{"formula": "Al55Li35.8Cu9.2 (Frank-Kasper-type icosahedral quasicrystal)", "source": "experimental", "Sommerfeld coefficient [×10⁻⁴ k_B/K per atom]": 0.38}
{"formula": "Al70.5Pd21Re8.5 (icosahedral quasicrystal)", "source": "experimental", "Sommerfeld coefficient [×10⁻⁴ k_B/K per atom]": 0.13}
{"formula": "Al70.5Pd21Re8.5 (icosahedral quasicrystal, Mackay-type)", "source": "experimental", "Sommerfeld coefficient [×10⁻⁴ k_B/K per atom]": 0.13}
{"formula": "Ce40La40Ru20 (amorphous, film, approximate, extrapolated from above 7 K)", "source": "experimental", "Sommerfeld coefficient [×10⁻⁴ k_B/K per atom]": 60}
{"formula": "Ni75.6Al24.4 (Pm-3m, Cu3Au type, zero field, fit with T^2 ln T spin-fluctuation term)", "source": "experimental", "Sommerfeld coefficient [×10⁻⁴ k_B/K per atom]": 11}
{"formula": "Ca70Al30 (amorphous)", "source": "experimental", "Sommerfeld coefficient [×10⁻⁴ k_B/K per atom]": 2.2}
{"formula": "Ce60La20Ru20 (amorphous, film, approximate, extrapolated from above 7 K)", "source": "experimental", "Sommerfeld coefficient [×10⁻⁴ k_B/K per atom]": 60}
{"formula": "Hf20Nb21Ta20Ti19Zr20 (Im-3m)", "source": "experimental", "Sommerfeld coefficient [×10⁻⁴ k_B/K per atom]": 9.5}
{"formula": "Mo61Ru39 (P42/mnm, σ)", "source": "experimental", "Sommerfeld coefficient [×10⁻⁴ k_B/K per atom]": 4.9}